Calculated properties

We ran DFT (r2SCAN) on Co2RhIr2 (space group P-3m1) and found that its electrons per atom (filled shells, Co 3d) is 7.7, its band centre from the Fermi level (filled shells, Co 3d) is -2.73 eV, its electrons per atom (filled shells, Rh 4d) is 8.1, its band centre from the Fermi level (filled shells, Rh 4d) is -3.26 eV, its electrons per atom (filled shells, Ir 5d) is 7.9 and its band centre from the Fermi level (filled shells, Ir 5d) is -3.75 eV.
We ran DFT (r2SCAN) on MoSi (space group #62) and found that its electrons per atom (filled shells, Mo 4d) is 5.6, its band centre from the Fermi level (filled shells, Mo 4d) is -2.82 eV, its electrons per atom (filled shells, Si 3p) is 2.6 and its band centre from the Fermi level (filled shells, Si 3p) is -4.51 eV.
When Tl₂InBr₃ (space group #167) is calculated with r2SCAN+rVV10, the electrons per atom (filled shells, Tl 6s) is 1.9, the band centre from the valence band top (filled shells, Tl 6s) is -4.84 eV, the electrons per atom (filled shells, Tl 6p) is 0.8, the electrons per atom (filled shells, In 5s) is 1.9, the band centre from the valence band top (filled shells, In 5s) is -3.12 eV and the electrons per atom (filled shells, In 5p) is 0.9.
When SrNpHfO6 (space group P-31c) is calculated with r2SCAN+U, the electrons per atom (filled shells, O 2p) is 4.7 and the band centre from the valence band top (filled shells, O 2p) is -2.12 eV.
When CuRhO₂ (space group #194) is calculated with DFT (r2SCAN), the electrons per atom (filled shells, Cu 3d) is 9.6, the band centre from the valence band top (filled shells, Cu 3d) is -1.86 eV, the electrons per atom (filled shells, Rh 4d) is 7.3, the band centre from the valence band top (filled shells, Rh 4d) is -2.48 eV, the electrons per atom (filled shells, O 2p) is 4.9 and the band centre from the valence band top (filled shells, O 2p) is -5.42 eV.
When Cs2K3NaBr6 (space group C2/m) is calculated with r2SCAN+rVV10, the electrons per atom (filled shells, Cs 5p) is 6.0, the band centre from the valence band top (filled shells, Cs 5p) is -6.26 eV, the electrons per atom (filled shells, K 3p) is 6.0, the band centre from the valence band top (filled shells, K 3p) is -11.59 eV, the electrons per atom (filled shells, Br 4p) is 5.8 and the band centre from the valence band top (filled shells, Br 4p) is -0.51 eV.
We ran DFT (r2SCAN) on Na2Cu2S3 (space group C2/m) and found that its electrons per atom (filled shells, Cu 3d) is 9.6, its band centre from the Fermi level (filled shells, Cu 3d) is -2.30 eV, its electrons per atom (filled shells, S 3p) is 5.0 and its band centre from the Fermi level (filled shells, S 3p) is -3.33 eV.
We ran DFT (r2SCAN) on Sc₂BiSe (space group #160) and found that its electrons per atom (filled shells, Se 4p) is 4.7 and its band centre from the Fermi level (filled shells, Se 4p) is -4.94 eV.
When Ba₃MnTi₂O₈ (space group #164) is calculated with r2SCAN+U, the electrons per atom (filled shells, Ba 5p) is 5.9, the band centre from the valence band top (filled shells, Ba 5p) is -11.61 eV, the electrons per atom (filled shells, Mn 3d) is 5.2, the band centre from the valence band top (filled shells, Mn 3d) is -2.13 eV, the electrons per atom (filled shells, Ti 3d) is 2.1 and the band centre from the valence band top (filled shells, Ti 3d) is -3.22 eV.
We ran DFT (r2SCAN) on Sr₂Au₃Al (space group #25) and found that its electrons per atom (filled shells, Au 5d) is 9.8, its band centre from the Fermi level (filled shells, Au 5d) is -4.73 eV, its electrons per atom (filled shells, Al 3p) is 2.6 and its band centre from the Fermi level (filled shells, Al 3p) is -2.36 eV.
We ran r2SCAN+rVV10 on Cs₂TiTe₂S (space group #12) and found that its electrons per atom (filled shells, Te 5p) is 4.9, its band centre from the valence band top (filled shells, Te 5p) is -0.87 eV, its electrons per atom (filled shells, S 3p) is 4.8 and its band centre from the valence band top (filled shells, S 3p) is -2.72 eV.
We ran DFT (r2SCAN) on BaMgPt2Ga (space group I-4m2) and found that its electrons per atom (filled shells, Ga 4p) is 2.4 and its band centre from the Fermi level (filled shells, Ga 4p) is -3.38 eV.
When KCu(CO₃)₂ (space group #148) is calculated with DFT (r2SCAN), the electrons per atom (filled shells, K 3p) is 6.0, the band centre from the valence band top (filled shells, K 3p) is -11.23 eV, the electrons per atom (filled shells, Cu 3d) is 9.0, the band centre from the valence band top (filled shells, Cu 3d) is -3.19 eV, the electrons per atom (filled shells, C 2p) is 1.4 and the band centre from the valence band top (filled shells, C 2p) is -6.17 eV.
We ran r2SCAN+U on Sr₂TbCu₂GaO₇ (space group #46) and found that its electrons per atom (filled shells, Ga 4p) is 0.8, its band centre from the valence band top (filled shells, Ga 4p) is -3.25 eV, its electrons per atom (filled shells, O 2p) is 5.1 and its band centre from the valence band top (filled shells, O 2p) is -2.48 eV.
We ran DFT (r2SCAN) on PdZn3Al12 (space group P4/mmm) and found that its electrons per atom (filled shells, Pd 4d) is 9.3, its band centre from the Fermi level (filled shells, Pd 4d) is -4.31 eV, its electrons per atom (filled shells, Zn 3d) is 9.9, its band centre from the Fermi level (filled shells, Zn 3d) is -7.97 eV, its electrons per atom (filled shells, Al 3p) is 2.3 and its band centre from the Fermi level (filled shells, Al 3p) is -4.61 eV.
When MgCo₂Al₃ (space group #123) is calculated with DFT (r2SCAN), the electrons per atom (filled shells, Co 3d) is 8.1, the band centre from the Fermi level (filled shells, Co 3d) is -1.93 eV, the electrons per atom (filled shells, Al 3p) is 2.5 and the band centre from the Fermi level (filled shells, Al 3p) is -3.98 eV.